Computed values

Calculations on tetragonal Cr₂Zn (I4/mmm, No. 139) with r2SCAN (remark: not the ground state; doubtful: the cell is unstable against strain in DFT) yield a c11 of 337.2 GPa, a c12 of 154.2 GPa, a c13 of 131.9 GPa, a c33 of 232.8 GPa and a c44 of -88.10 GPa. With vdW-DF-cx, we obtain for orthorhombic Re₃B (Cmcm, No. 63) (remark: from a calculation that gave no moduli) a c11 of 612 GPa, a c12 of 281 GPa, a c13 of 275 GPa, a c33 of 587 GPa, a c44 of -45.7 GPa and a c66 of 242 GPa. With PBEsol, we obtain for UCr2 (Fd-3m) (remark: doubtful: the cell is unstable against strain in DFT) a c11 of 217.0 GPa, a c12 of 191.3 GPa and a c44 of -32.24 GPa.